Task: estimate the HSE06 result for monoclinic C9H8Br2O (space group P21/c).
Answer: theoretical energy gap 4.78 eV

Task: estimate the r2SCAN+rVV10 result for monoclinic H2O8Se2Zn (space group P21/c).
Answer: modulus of rigidity 22 GPa and modulus of elasticity in tension 57 GPa